DFT results

At the DFT (r2SCAN) level, Pd4SnSb (Pnma, No. 62) shows a total spin moment of 0.00 μB per formula unit.

According to hybrid DFT (HSE06), TiWCN (P3m1, No. 156) (remark: another spin order may be lower) has a total magnetic moment of 1.00 μB per formula unit.

According to r2SCAN+rVV10, SnTe3 (C2/m, No. 12) has a magnetic moment of 0.00 μB/formula unit.

According to rev-vdW-DF2, Cs3Li2GeAsP2 (P-1, No. 2) has a net moment of 0.00 μB/formula unit.

According to DFT (r2SCAN), Th4N4Se3 (Amm2, No. 38) has a net magnetic moment of 0.00 μB/formula unit.

At the DFT (r2SCAN) level, Cu5O2(PO4)2 (P-1) shows a magnetic moment of 0.00 μB per formula unit.

At the vdW-DF-cx+SOC level, CrFeIr2 (I-4m2) (remark: another spin order may be lower) shows a magnetic moment of 1.59 μB/formula unit.

According to r2SCAN+U, Ca8PbCu7F32 (P2, No. 3) (remark: the magnetic order is undecided) has a total spin moment of 5.00 μB/formula unit.